{"formula": "Mo₁₁CoSi₂₄", "sg": "P1", "xc": "DFT (r2SCAN)", "unit-cell volume [Å³]": 475.9, "number of formula units Z": 1}
{"formula": "Pb₄Cd₂Se₅Te", "sg": "P3̄m1", "xc": "PET-OMAD-S (machine-learned potential)", "unit cell volume [Å³]": 325.0, "number of formula units Z": 1}
{"formula": "Ti₆CoS₂", "sg": "P6̄2m", "xc": "DFT (PBEsol)", "volume of the conventional unit cell [Å³]": 125.8, "number of formula units Z": 1, "volume per atom [Å³]": 13.98}
{"formula": "Ti5WIn2", "sg": "I4/mmm", "xc": "DFT (PBEsol)", "unit-cell volume [Å³]": 275.7, "number of atoms in the cell": 16}
{"formula": "GdZnGa", "sg": "P6₃/mmc", "xc": "DFT (r2SCAN)", "cell volume V (Z = 2) [Å³]": 122.6}
{"formula": "Mg₄SnSi₃N₈", "sg": "R3m", "xc": "DFT (r2SCAN)", "conventional cell volume (hexagonal axes, 48 atoms) [Å³]": 554.3}
{"formula": "ZnCd₂SeTe₂", "sg": "P3m1", "xc": "PET-OMAD-S (machine-learned potential)", "unit cell volume (6 atoms) [Å³]": 180.9, "volume per atom [Å³]": 30.15}
{"formula": "ordered Mg₀.₅Zn₀.₅O", "sg": "P3m1", "xc": "vdW-DF-cx", "cell volume V [Å³]": 48.60, "number of atoms in the cell": 4}
{"formula": "Ba3WO6", "sg": "Fm-3m", "xc": "hybrid DFT (HSE06)", "unit-cell volume [Å³]": 689.6, "number of atoms in the cell": 40}
{"formula": "D022 VNi₃", "sg": "I4/mmm", "xc": "revPBE", "volume of the conventional unit cell [Å³]": 91.52, "number of atoms in the cell": 8}
{"formula": "Ge3Se5O", "sg": "P1", "xc": "DFT (r2SCAN)", "cell volume V [Å³]": 229.8, "number of formula units Z": 1}
{"formula": "In₂Nb₃Se₄S₂", "sg": "P6̄m2", "xc": "r2SCAN+rVV10", "unit cell volume (Z = 1) [Å³]": 239.6, "volume per atom [Å³]": 21.78}